We ran r2SCAN on AgZnF3 [R-3] and found that its EFG tensor eigenvalue Vzz for Ag is -1.54 ×10²¹ V/m², its asymmetry parameter of the electric field gradient at Ag is 0.00, its EFG tensor eigenvalue Vzz for Zn is 0.53 ×10²¹ V/m², its asymmetry parameter of the electric field gradient at Zn is 0.00, its absolute value of the nuclear quadrupole coupling constant of zinc is 1.56 MHz and its frequency of the uppermost Zn NQR line is 0.469 MHz.
When AsTe₃ [Cmmm] is calculated with r2SCAN+rVV10, the EFG tensor eigenvalue Vzz for As is -1.00 ×10²¹ V/m², the asymmetry parameter of the electric field gradient at As is 0.36, the absolute value of the nuclear quadrupole coupling constant of arsenic is 7.49 MHz and the frequency of the uppermost As NQR line is 3.82 MHz.
We ran r2SCAN on GePoO₄ [I4₁/amd] and found that its EFG tensor eigenvalue Vzz for O is 9.15 ×10²¹ V/m², its asymmetry parameter of the electric field gradient at O is 0.86, its absolute value of the nuclear quadrupole coupling constant of oxygen is 5.67 MHz and its frequency of the uppermost O NQR line is 1.53 MHz.
We ran r2SCAN on Ga₄Cu₃MgSr₂ [P-4m2] and found that its EFG tensor eigenvalue Vzz for Sr is 2.86 ×10²¹ V/m², its asymmetry parameter of the electric field gradient at Sr is 0.16, its absolute value of the nuclear quadrupole coupling constant of strontium is 21.1 MHz, its frequency of the uppermost Sr NQR line is 3.51 MHz, its EFG tensor eigenvalue Vzz for Mg is -0.58 ×10²¹ V/m² and its asymmetry parameter of the electric field gradient at Mg is 0.00.
When Tl₃TeBr₇ [Cm] is calculated with r2SCAN+rVV10, the EFG tensor eigenvalue Vzz for Te is -1.15 ×10²¹ V/m² and the asymmetry parameter of the electric field gradient at Te is 0.13.
We ran r2SCAN on RuYGe [I4/mmm] and found that its EFG tensor eigenvalue Vzz for Ge is 1.50 ×10²¹ V/m², its asymmetry parameter of the electric field gradient at Ge is 0.00, its absolute value of the nuclear quadrupole coupling constant of germanium is 7.10 MHz and its frequency of the uppermost Ge NQR line is 1.18 MHz.
We ran r2SCAN on Ga₃Rh₂RuSc₃ [P-62m] and found that its EFG tensor eigenvalue Vzz for Sc is -1.19 ×10²¹ V/m², its asymmetry parameter of the electric field gradient at Sc is 0.53, its absolute value of the nuclear quadrupole coupling constant of scandium is 6.34 MHz, its frequency of the uppermost Sc NQR line is 1.32 MHz, its EFG tensor eigenvalue Vzz for Ru is 7.18 ×10²¹ V/m² and its asymmetry parameter of the electric field gradient at Ru is 0.00.
When Y2ScIn9 [P4/mmm] is calculated with r2SCAN, the EFG tensor eigenvalue Vzz for Y is 0.57 ×10²¹ V/m², the asymmetry parameter of the electric field gradient at Y is 0.00, the EFG tensor eigenvalue Vzz for Sc is -0.52 ×10²¹ V/m², the asymmetry parameter of the electric field gradient at Sc is 0.00, the absolute value of the nuclear quadrupole coupling constant of scandium is 2.75 MHz and the frequency of the uppermost Sc NQR line is 0.589 MHz.
We ran r2SCAN on Cd₄Rb₃F₁₂ [Im-3m] and found that its EFG tensor eigenvalue Vzz for Rb is 1.67 ×10²¹ V/m², its asymmetry parameter of the electric field gradient at Rb is 0.00, its absolute value of the nuclear quadrupole coupling constant of rubidium is 5.38 MHz, its frequency of the uppermost Rb NQR line is 2.69 MHz, its EFG tensor eigenvalue Vzz for Cd is 2.56 ×10²¹ V/m² and its asymmetry parameter of the electric field gradient at Cd is 0.00.
When MnInB₂F₈ [P-3m1] is calculated with r2SCAN+U, the EFG tensor eigenvalue Vzz for Mn is -2.25 ×10²¹ V/m², the asymmetry parameter of the electric field gradient at Mn is 0.00, the absolute value of the nuclear quadrupole coupling constant of manganese is 17.9 MHz, the frequency of the uppermost Mn NQR line is 5.38 MHz, the EFG tensor eigenvalue Vzz for In is -43.7 ×10²¹ V/m² and the asymmetry parameter of the electric field gradient at In is 0.00.
When Bi₄Pt₂Pd [C2/m] is calculated with r2SCAN+rVV10, the EFG tensor eigenvalue Vzz for Pd is -6.28 ×10²¹ V/m², the asymmetry parameter of the electric field gradient at Pd is 0.16, the absolute value of the nuclear quadrupole coupling constant of palladium is 100 MHz and the frequency of the uppermost Pd NQR line is 29.9 MHz.
We ran r2SCAN on Ge₂ON₂ [Cc] and found that its EFG tensor eigenvalue Vzz for O is 11.2 ×10²¹ V/m², its asymmetry parameter of the electric field gradient at O is 0.52, its absolute value of the nuclear quadrupole coupling constant of oxygen is 6.96 MHz and its frequency of the uppermost O NQR line is 1.99 MHz.
We ran r2SCAN on Ba3GaSn2O9 [P-3m1] and found that its EFG tensor eigenvalue Vzz for Ga is 0.06 ×10²¹ V/m², its asymmetry parameter of the electric field gradient at Ga is 0.00, its absolute value of the nuclear quadrupole coupling constant of gallium is 0.247 MHz, its frequency of the uppermost Ga NQR line is 0.123 MHz, its EFG tensor eigenvalue Vzz for Sn is -0.15 ×10²¹ V/m² and its asymmetry parameter of the electric field gradient at Sn is 0.00.
We ran r2SCAN on Rh₂MnMg [P4/mmm] and found that its EFG tensor eigenvalue Vzz for Mg is -0.02 ×10²¹ V/m², its EFG tensor eigenvalue Vzz for Mn is 0.20 ×10²¹ V/m², its asymmetry parameter of the electric field gradient at Mn is 0.90, its absolute value of the nuclear quadrupole coupling constant of manganese is 1.57 MHz, its frequency of the uppermost Mn NQR line is 0.422 MHz and its EFG tensor eigenvalue Vzz for Rh is -1.86 ×10²¹ V/m².
We ran r2SCAN on Pt₅LaCaGe₂ [P4/mmm] and found that its EFG tensor eigenvalue Vzz for Ca is -1.98 ×10²¹ V/m², its asymmetry parameter of the electric field gradient at Ca is 0.00, its absolute value of the nuclear quadrupole coupling constant of calcium is 1.95 MHz, its frequency of the uppermost Ca NQR line is 0.418 MHz, its EFG tensor eigenvalue Vzz for Ge is 4.22 ×10²¹ V/m² and its asymmetry parameter of the electric field gradient at Ge is 0.00.